First-principles data

K$_{2}$ZnV$_{2}$O$_{7}$ [P-42$_{1}$m, #113], (201) surface by r2SCAN+U → surface energy 0.51 J/m²
La$_{2}$MgZnSe$_{5}$ [Cmc2$_{1}$, #36], (010) surface, top layer Se, then Se by r2SCAN → surface energy 0.51 J/m²
BaZnO2 [P3121], (01-12) surface by r2SCAN → surface energy 0.84 J/m²
NaAgSnTe$_{2}$ [Pnma, #62], (211) surface by r2SCAN+rVV10 → surface energy 0.43 J/m²
Sc$_{4}$SiS$_{2}$ [Cmcm, #63], (130) surface, top layer ScSi, then 2 Sc by r2SCAN → surface energy 0.95 J/m²
Ir$_{3}$Rh [I4/mmm, #139], (100) surface, 3.8-Å-thick slab by r2SCAN → surface energy 3.01 J/m²
MgAl$_{2}$Te$_{4}$ [Pmm2, #25], (001) surface, another cut of the same face by r2SCAN+rVV10 (remark: may be polar) → surface energy 0.63 J/m²
MgPd$_{2}$Zn [P4/mmm, #123], (110) surface, 4.2-Å-thick slab by r2SCAN → surface energy 1.34 J/m²
CrTiMoO$_{6}$ [P4$_{2}$nm, #102], (100) surface, top layer 3 O, then CrTiMo by r2SCAN+U → surface energy 1.29 J/m²
Hg$_{5}$Te$_{4}$S [R3m, #160], (11-26) surface by r2SCAN+rVV10 → surface energy 0.30 J/m²
MgZn$_{3}$Se$_{4}$ [P-43m, #215], (110) surface by r2SCAN → surface energy 0.45 J/m²
Fe$_{7}$Au [Im-3m, #229], (110) surface by r2SCAN → surface energy 2.05 J/m²